Simulation summary

We ran r2SCAN on monoclinic IrAuSb₄ (iridium gold antimonide) in No. 14 and found that its Drude plasma energy ħΩ_p is 2.02 eV, its square root of the mean-square Fermi velocity is 4.64 ×10⁵ m/s, its figure of merit ρ_0λ is 61.1 ×10⁻¹⁶ Ω m², its lowest free-carrier plasma energy is 1.80 eV, its maximum plasma energy ħω_p is 2.15 eV and its ρλ along the most favorable axis is 54.9 ×10⁻¹⁶ Ω m². We ran r2SCAN on tetragonal Ba₂Ag₃GaAl₄ intermetallic in No. 115 and found that its Drude plasma energy ħΩ_p is 4.27 eV, its square root of the mean-square Fermi velocity is 5.56 ×10⁵ m/s, its figure of merit ρ_0λ is 15.8 ×10⁻¹⁶ Ω m², its lowest free-carrier plasma energy is 2.84 eV, its maximum plasma energy ħω_p is 4.82 eV and its ρλ along the most favorable axis is 12.4 ×10⁻¹⁶ Ω m². We ran r2SCAN+rVV10 on monoclinic CoPd₂Te₆ (cobalt palladium telluride) in No. 12 and found that its Drude plasma energy ħΩ_p is 3.84 eV, its square root of the mean-square Fermi velocity is 6.17 ×10⁵ m/s, its figure of merit ρ_0λ is 23.5 ×10⁻¹⁶ Ω m², its lowest free-carrier plasma energy is 3.13 eV, its maximum plasma energy ħω_p is 4.20 eV and its ρλ along the most favorable axis is 20.2 ×10⁻¹⁶ Ω m². When hexagonal Ca₃Ag₅ intermetallic in No. 189 is calculated with r2SCAN, the Drude plasma energy ħΩ_p is 5.07 eV, the square root of the mean-square Fermi velocity is 8.08 ×10⁵ m/s, the figure of merit ρ_0λ is 16.2 ×10⁻¹⁶ Ω m², the lowest free-carrier plasma energy is 4.86 eV, the maximum plasma energy ħω_p is 5.17 eV and the ρλ along the most favorable axis is 15.2 ×10⁻¹⁶ Ω m². When orthorhombic LaFeZr₂N₄ (lanthanum iron zirconium nitride) in No. 63 is calculated with r2SCAN, the Drude plasma energy ħΩ_p is 1.59 eV, the square root of the mean-square Fermi velocity is 1.67 ×10⁵ m/s, the figure of merit ρ_0λ is 36.0 ×10⁻¹⁶ Ω m², the lowest free-carrier plasma energy is 0.90 eV, the maximum plasma energy ħω_p is 2.01 eV and the ρλ along the most favorable axis is 25.2 ×10⁻¹⁶ Ω m². We ran r2SCAN on CaY3Ru in C2/m and found that its Drude plasma energy ħΩ_p is 1.72 eV, its square root of the mean-square Fermi velocity is 2.24 ×10⁵ m/s, its figure of merit ρ_0λ is 40.3 ×10⁻¹⁶ Ω m², its lowest free-carrier plasma energy is 1.40 eV, its maximum plasma energy ħω_p is 2.03 eV and its ρλ along the most favorable axis is 29.5 ×10⁻¹⁶ Ω m². We ran r2SCAN on HfTaCr4 in F-43m and found that its Drude plasma energy ħΩ_p is 4.49 eV, its square root of the mean-square Fermi velocity is 4.57 ×10⁵ m/s and its figure of merit ρ_0λ is 11.4 ×10⁻¹⁶ Ω m². We ran r2SCAN on monoclinic Sr₂RhAu intermetallic in No. 11 and found that its Drude plasma energy ħΩ_p is 1.79 eV, its square root of the mean-square Fermi velocity is 3.41 ×10⁵ m/s, its figure of merit ρ_0λ is 60.2 ×10⁻¹⁶ Ω m², its lowest free-carrier plasma energy is 1.39 eV, its maximum plasma energy ħω_p is 2.05 eV and its ρλ along the most favorable axis is 42.0 ×10⁻¹⁶ Ω m². We ran r2SCAN on V3CAs in Cmcm and found that its Drude plasma energy ħΩ_p is 3.51 eV, its square root of the mean-square Fermi velocity is 2.98 ×10⁵ m/s, its figure of merit ρ_0λ is 12.6 ×10⁻¹⁶ Ω m², its lowest free-carrier plasma energy is 2.97 eV, its maximum plasma energy ħω_p is 3.84 eV and its ρλ along the most favorable axis is 10.9 ×10⁻¹⁶ Ω m². We ran r2SCAN on tetragonal Ti₄WZn₃ intermetallic in No. 123 and found that its Drude plasma energy ħΩ_p is 2.91 eV, its square root of the mean-square Fermi velocity is 3.00 ×10⁵ m/s, its figure of merit ρ_0λ is 18.6 ×10⁻¹⁶ Ω m², its lowest free-carrier plasma energy is 2.10 eV, its maximum plasma energy ħω_p is 3.24 eV and its ρλ along the most favorable axis is 15.3 ×10⁻¹⁶ Ω m². When orthorhombic ZnZr₆N₄ (zinc zirconium nitride) in No. 63 is calculated with r2SCAN, the Drude plasma energy ħΩ_p is 3.15 eV, the square root of the mean-square Fermi velocity is 4.01 ×10⁵ m/s, the figure of merit ρ_0λ is 21.9 ×10⁻¹⁶ Ω m², the lowest free-carrier plasma energy is 2.01 eV, the maximum plasma energy ħω_p is 3.65 eV and the ρλ along the most favorable axis is 17.1 ×10⁻¹⁶ Ω m². When cubic Ni₄PdIn intermetallic in No. 216 is calculated with r2SCAN, the Drude plasma energy ħΩ_p is 5.18 eV, the square root of the mean-square Fermi velocity is 4.19 ×10⁵ m/s, the figure of merit ρ_0λ is 8.51 ×10⁻¹⁶ Ω m² and the spin polarisation of the current is 22 %. When tetragonal W₂Ru₅ZnB₂ (tungsten ruthenium zinc boride) in No. 127 is calculated with r2SCAN, the Drude plasma energy ħΩ_p is 3.80 eV, the square root of the mean-square Fermi velocity is 4.54 ×10⁵ m/s, the figure of merit ρ_0λ is 16.3 ×10⁻¹⁶ Ω m², the lowest free-carrier plasma energy is 1.74 eV, the maximum plasma energy ħω_p is 6.10 eV and the ρλ along the most favorable axis is 6.80 ×10⁻¹⁶ Ω m². We ran r2SCAN on Sc4Ir2ZnGa in R-3m and found that its Drude plasma energy ħΩ_p is 3.89 eV, its square root of the mean-square Fermi velocity is 5.00 ×10⁵ m/s, its figure of merit ρ_0λ is 17.4 ×10⁻¹⁶ Ω m², its lowest free-carrier plasma energy is 3.85 eV, its maximum plasma energy ħω_p is 3.91 eV and its ρλ along the most favorable axis is 17.3 ×10⁻¹⁶ Ω m². We ran r2SCAN on monoclinic SmCH in No. 12 and found that its Drude plasma energy ħΩ_p is 3.21 eV, its square root of the mean-square Fermi velocity is 5.19 ×10⁵ m/s, its figure of merit ρ_0λ is 26.9 ×10⁻¹⁶ Ω m², its lowest free-carrier plasma energy is 2.49 eV, its maximum plasma energy ħω_p is 4.09 eV and its ρλ along the most favorable axis is 17.9 ×10⁻¹⁶ Ω m². When cubic CrFe₆Ge (chromium iron germanide) in No. 200 is calculated with r2SCAN, the Drude plasma energy ħΩ_p is 3.99 eV, the square root of the mean-square Fermi velocity is 3.53 ×10⁵ m/s, the figure of merit ρ_0λ is 13.4 ×10⁻¹⁶ Ω m² and the spin polarisation of the current is 60 %.